First-principles data

Task: estimate the r²SCANh result for Zn15Mg7AcLiN16 [P3m1].
Answer: unit cell volume (40 atoms) 453.6 Å³

Q: What does r²SCAN+D4 give for BaRa3O4 [Cmmm]?
A: The volume of the unit cell is 364.5 Å³ and the number of atoms in the cell is 16.

Task: estimate the DFT-PBEsol result for VNb2Cr2N5 [Imm2].
Answer: conventional cell volume 186.7 Å³ and number of atoms in the cell 20

Task: estimate the AM05 result for RbF2 [I4/mmm].
Answer: cell volume (6 atoms) 118.9 Å³ and volume per atom 19.82 Å³

Q: What does SevenNet-0 (machine-learned potential) give for Hf2TiVO8 [Imm2]?
A: The volume of the conventional unit cell is 280.8 Å³, the number of atoms in the cell is 24 and the volume per atom is 11.70 Å³.

Q: What does r²SCAN+rVV10 give for Pb3O2 [Cmme]?
A: The cell volume is 439.6 Å³, the number of formula units Z is 4 and the volume per atom is 21.98 Å³.

Q: What does DFT-r2SCAN give for Fe2TeSe3 [Pm]?
A: The volume of the unit cell (6 atoms) is 126.1 Å³.

Task: estimate the DFT-PBEsol result for CuAg6 [Fmmm].
Answer: unit cell volume (Z = 4) 444.6 Å³ and volume per atom 15.88 Å³

Q: What does EAM (force field) give for AlPd2Pt [I4/mcm] (remark: doubtful)?
A: The volume of the unit cell is 238.3 Å³, the number of atoms in the cell is 16 and the volume per atom is 14.89 Å³.

Task: estimate the DFT-r2SCAN result for Ni3Sc2Ge5 [Cmc2_1].
Answer: volume of the unit cell 604.8 Å³ and number of atoms in the cell 40

Task: estimate the rev-vdW-DF2 result for HfPtS2Se2 [P-3m1].
Answer: unit cell volume (Z = 1) 130.6 Å³

Q: What does DFT-HSE06 give for NbInO3 [Fd-3m]?
A: The volume of the unit cell is 1178 Å³ and the number of atoms in the cell is 80.